First-principles data

Calculations on HfNb₃Ru₄ (Pmmm, No. 47) with r2SCAN meta-GGA yield a hafnium site moment of -0.03 μB.
With r2SCAN meta-GGA, we obtain for Sc₃CuZn₃Si₂ (P6̄2m, No. 189) a minimum Zn–Si interatomic distance of 2.50 Å, a minimum Cu–Zn interatomic distance of 2.54 Å and a minimum Sc–Cu interatomic distance of 2.72 Å.
Calculations on YZrIrO₆ (P3̄1c, No. 163) with r2SCAN meta-GGA yield an Y-site V_zz of 3.38 ×10²¹ V/m², a η of the EFG at Y of 0.63, a Zr-site V_zz of 5.27 ×10²¹ V/m², a η of the EFG at Zr of 0.71, a magnitude of the Zr quadrupole coupling constant of 22.4 MHz and a maximum zirconium nuclear quadrupole resonance (NQR) frequency of 6.22 MHz.
Calculations on In₅PbSb₃Te (P1, No. 1) with r2SCAN+rVV10 yield a formation energy per atom of -0.16 eV atom⁻¹.